| formula | space group | theory | remark | highest phonon wavenumber at q = 0 (without LO–TO splitting) [1/cm] |
|---|---|---|---|---|
| AgMgPdSn | F-43m | PET-OMAD-S (machine-learned potential) | without LO-TO splitting | 222 |